DFT results

[r2SCAN+rVV10] orthorhombic As2S5 [Fdd2, #43]: calculated E_gap = 2.3 eV; vs experimental value: As2S5 (amorphous): optical gap = 2.2 eV (optical absorption edge)